Simulation summary

Si₀.₉₂P₀.₀₈O₂.₀₄ glass
functional: r2SCAN+rVV10
remark: a learned potential made the glass
minimum thermal conductivity at 300 K (Cahill-Pohl model): 0.98 W/(m·K)
high-temperature limit of the Cahill-Pohl minimum thermal conductivity: 1.1 W/(m·K)
longitudinal speed of sound: 5.53 km s⁻¹
vT: 3.34 km s⁻¹

α'-Sr2SiO4 [Pnma]
functional: r2SCAN
remark: has imaginary modes
ε_inf: 3.10
refractive index: 1.76
optical anisotropy Δn: 0.038
normal-incidence reflectivity from ε∞: 0.076
electronic polarisability: 9.56 Å³ per formula unit
highest infrared-active longitudinal optical mode frequency: 1033 1/cm
lab value: refractive index = 1.756 (orthorhombic, at 589 nm, greatest principal value)

Cs3NaZn2F8 [P-3m1]
functional: HSE06
theoretical Eg (direct): 7.36 eV
theoretical band gap including spin-orbit coupling: 7.34 eV

Sr2UO4 [Pbam]
functional: HSE06
max abs(m) in U atomic spheres: 1.62 Bohr magnetons

CuCd2ScTe4 [Ama2]
functional: PET-OMAD-S (machine-learned potential)
VRH shear modulus G: 11.97 GPa
Young's modulus E in the Hill approximation: 33.01 GPa
maximum phonon frequency at Γ (simulation cell): 243.4 1/cm
total energy with respect to the I4̄2m-ordered phase: 4.773 meV per atom
isotropic Poisson ratio (VRH): 0.379
aggregate compressional wave velocity VP: 3.336 km s⁻¹

strontium zinc niobate (Sr₃ZnNb₂O₉) [#164], p-type transport
functional: r2SCAN+SOC
thermoelectric power at 900 K and a carrier density of 1e+18 cm⁻³: 849 uV/K
thermoelectric power at 900 K and a carrier density of 1e+19 cm⁻³: 650 uV/K
thermoelectric power at 900 K and a carrier density of 1e+20 cm⁻³: 452 uV/K
thermoelectric power at 900 K and a carrier density of 1e+21 cm⁻³: 254 uV/K

Pt3Si [C2/m]
functional: r2SCAN
single-crystal elastic constant C11: 320 GPa
single-crystal elastic constant C12: 190 GPa
single-crystal elastic constant C13: 201 GPa
single-crystal elastic constant C22: 292 GPa
single-crystal elastic constant C23: 160 GPa
single-crystal elastic constant C33: 277 GPa

VRhH [#123]
functional: r2SCAN
magnetic moment: 0.0 μB/atom